DFT results

crystal; space group; case; functional; remark; result; measured
Zr6Ni16Si7; Fm-3m; -; r²SCAN; -; "elastic tensor component C11 363 GPa; elastic tensor component C12 126 GPa; elastic tensor component C44 104 GPa"; -
orthorhombic Cu2ZnSiSe4; -; Zn-site Al; HSE06; -; "ε(+1/0) − Ev 1.73 eV; Ec − ε(+1/0) 0.02 eV"; -
hexagonal HfNbCSn; P63mc; -; r²SCAN; -; room-temperature resistivity 31 μΩ-cm; -
amorphous As31Ge26Ga12Se31; -; -; r2SCAN+rVV10; a learned potential made the glass; "harmonic vibrational heat capacity per unit mass at 500 K 0.326 J g⁻¹ K⁻¹; harmonic vibrational heat capacity per unit mass at 600 K 0.328 J g⁻¹ K⁻¹"; -
tetragonal Fe2CoPd3; P4/mmm; -; r²SCAN; -; "site magnetic moment (max.) 3.25 Bohr magnetons; Js 1.29 T; absolute value of the spin polarization at EF 49 %; energy by which FM order is favored over the best competing order 6 meV per magnetic atom"; -
tetragonal ordered K2Te0.5Se0.5; P4/mmm; -; HISS+SOC; doubtful; harmonic average of the effective mass of holes over crystal directions 2.090 m₀; -
tetragonal BaTiO3; P4mm; C on O's site, site 2c at 0.5 0 0.52; r2SCAN with HSE06 band edges; By its imaginary polar vibration the perfect crystal would distort at 0 K, and these numbers are for the undistorted form; "ε(-1/-2) − Ev 2.47 eV; Ec − ε(-1/-2) 0.84 eV"; -
V3Si on H-terminated diamond(111); -; -; r2SCAN with HSE06 band edges; this method failed its lab check; "barrier height ΦBn 4.74 eV; barrier height ΦBp 0.56 eV"; -
monoclinic LaPdF7; P21/c; -; r2SCAN shifted to the HSE06 gap; -; "refractive index at 589 nm for light polarized along b 1.69; refractive index at 589 nm nearly normal to the ab plane 1.69; index of refraction at 10° to the a-axis for a wavelength of 589 nm 1.71"; -
rhombohedral BaSr2Ag9; R-3m; -; r²SCAN; -; worst-axis ρ0λ 24.3 ×10⁻¹⁶ Ω m²; -
tetragonal ordered Mg0.5Zn0.5Se; I-42d; Se self-interstitial; HSE06; further charges may be stable; "ε(+2/0) − Ev 0.32 eV; Ec − ε(+2/0) 2.74 eV"; -
triclinic SrAg8Ga4; P-1; Ag-site Cu (10-fold site), site fraction 1/16; HSE06; -; DOS within ~0.4 eV of EF 0.261 states/eV per atom; -
TbYCF2; P3m1; -; r²SCAN; -; "average Bader volume of Tb 14.9 Å3; average Bader volume of Y 13.5 Å3; average Bader volume of C 19.9 Å3; average Bader volume of F 12.8 Å3"; -
trigonal ordered LiCNTe0.5Se0.5; P3m1; -; PBEsol; -; cell volume per atom 26 A^3/atom; -
La3Y4; I4/mmm; -; r²SCAN; -; density of states at the Fermi level 0.95 per eV per atom; -
orthorhombic Ca2LaAg3; Cmmm; -; r²SCAN; -; formation energy per atom -0.3 eV per atom; -
Pb(110)/CuBr(110) stack; -; -; r2SCAN+rVV10; this method failed a lab check: work of separation; work of separation (WoS) 0.378 J m⁻²; -
Pb(PF6)F; P-1; -; r2SCAN+rVV10; -; "electric field gradient Vzz at Pb 29.0 ×10²¹ V/m²; asymmetry parameter of the electric field gradient at Pb 0.60; electric field gradient Vzz at P 0.28 ×10²¹ V/m²; asymmetry parameter of the electric field gradient at P 0.31"; -
triclinic Na4Ge2Te5; P-1; -; r²SCAN; -; LTC in the direction of easiest heat flow at 300 K from the phonon Boltzmann equation at the r2SCAN level 0.60 W m-1 K-1; -
tetragonal Cs2HfI5Cl; I4mm; -; r2SCAN+rVV10; -; "hole effective mass mh* in the (001) plane 1.4 m₀; effective mass of holes in the c direction 0.80 m₀"; -
KAlH4P4O14; P-1; holes; HSE06 with spin–orbit coupling; -; "peak relaxation-time-normalized power factor at 300 K 15 ×10¹⁰ W/(m K² s); peak relaxation-time-normalized power factor at 600 K 15 ×10¹⁰ W/(m K² s); peak relaxation-time-normalized power factor at 900 K 14 ×10¹⁰ W/(m K² s)"; -
monoclinic Cs3LaAc2S6; C2/m; -; r2SCAN+rVV10; -; "number of 5p electrons per cesium atom in filled states 6.0; normalized first moment of the occupied Cs 5p projected density of states about the VBM -7.45 eV; number of 5d electrons per lanthanum atom in filled states 1.7; number of 4f electrons per lanthanum atom in filled states 0.2; normalized first moment of the occupied La 4f projected density of states about the VBM -0.42 eV; number of 6d electrons per actinium atom in filled states 1.7"; -
tetragonal SrVCoAs2; I-4m2; -; r²SCAN; -; "average Bader volume of Sr 19.4 Å3; average Bader volume of V 11.5 Å3; average Bader volume of Co 14.4 Å3; average Bader volume of As 27.4 Å3"; -
orthorhombic Ba3VN3; Cmcm; -; r²SCAN; -; cell volume per atom 22 A^3/atom; -
monoclinic CaY3Pt4Cd2; C2; -; PBEsol; -; "isotropic aggregate VP 3.870 km s⁻¹; transverse elastic wave velocity in the polycrystal 1.867 km s⁻¹; ΘD (elastic) 225.6 K"; -
monoclinic Y6C2NS3; C2/m; -; r²SCAN; -; "elastic tensor component C44 98.7 GPa; elastic tensor component C55 80.4 GPa; elastic tensor component C66 72.2 GPa; elastic tensor component C15 11.8 GPa; elastic tensor component C25 -2.5 GPa; elastic tensor component C35 -6.1 GPa"; -
tetragonal ordered TiCoIrGa0.5Al0.5; P-4m2; (001) facet, top layer a half layer of TiGa, then CoIr; r²SCAN; -; workfunction 3.6 eV; -
Ag(110)/monolayer BiOCl contact; -; -; r2SCAN+rVV10; -; "unrelaxed W_sep 0.434 J m⁻²; sheet-to-surface distance 2.553 Å; contact work function 4.142 eV"; -
monoclinic BaAgCuF6; C2; -; r2SCAN+U; -; "electric field gradient Vzz at Cu -22.1 ×10²¹ V/m²; asymmetry parameter of the electric field gradient at Cu 0.07; size of the Cu NMR quadrupolar coupling CQ 117 MHz; highest ν_NQR(Cu) 58.7 MHz"; -
monoclinic LiGeSeS; P21/c; (100) facet, against: water; band alignment in G0W0 (on r2SCAN's bands); -; "surface G0W0 ionization potential 6.16 eV; E_vac − E_CBM (G_0W_0) 3.15 eV; G0W0 driving force for photocatalytic hydrogen evolution at pH 7 0.87 eV; hole driving force for water oxidation (G0W0, pH 7) 0.90 eV; lower of the G0W0 driving forces for HER and OER on the most stable facet at pH 7 0.87 eV"; -
orthorhombic FeNi4Cu; Pmmm; -; r²SCAN; -; "average Fe Bader charge 0.42 e; average Ni Bader charge -0.11 e; average Cu Bader charge 0.01 e"; -
B1 SrS; -; -; r2SCAN+rVV10; -; "crystallographic density Dx 3.65 g/cm^3; E_coh per atom 5.00 eV per atom"; density = 3.643 g/cm³, cohesive energy = 212 kcal/mol, or 4.6 eV per atom (0 K)